{"formula": "YAl3N4", "sg": "Cm, #8", "xc": "HSE06", "complexity factor of the holes in HSE06": 2.8, "hole mass in HSE06, in the lightest direction [mₑ]": 1.45, "least vertical distance from the holes' band to the next, near its edge, in HSE06 [eV]": 0.22, "assured complexity factor of the holes in HSE06": 2.8, "assured density-of-states mass of the holes in HSE06 [mₑ]": 5.80}
{"formula": "BaCaTi2O6", "sg": "Pmm2", "xc": "HSE06", "complexity factor of the holes in HSE06": 2.5, "hole mass in HSE06, in the lightest direction [mₑ]": 0.95, "hole mass in HSE06, in the heaviest direction [mₑ]": 41.06, "least vertical distance from the holes' band to the next, near its edge, in HSE06 [eV]": 0.23, "assured complexity factor of the holes in HSE06": 1.9, "assured density-of-states mass of the holes in HSE06 [mₑ]": 1.99}
{"formula": "HgSnS3", "sg": "P21/m", "xc": "HSE06", "complexity factor of the holes in HSE06": 6.2, "hole mass in HSE06, in the lightest direction [mₑ]": 0.17, "least vertical distance from the holes' band to the next, near its edge, in HSE06 [eV]": 0.20, "assured complexity factor of the holes in HSE06": 5.4, "assured density-of-states mass of the holes in HSE06 [mₑ]": 1.25}
{"formula": "Mg4ZrN4", "sg": "P-1", "xc": "HSE06", "complexity factor of the holes in HSE06": 2.0, "hole mass in HSE06, in the lightest direction [mₑ]": 1.62, "hole mass in HSE06, in the heaviest direction [mₑ]": 6.25, "least vertical distance from the holes' band to the next, near its edge, in HSE06 [eV]": 0.15, "assured complexity factor of the holes in HSE06": 2.0, "assured density-of-states mass of the holes in HSE06 [mₑ]": 3.59}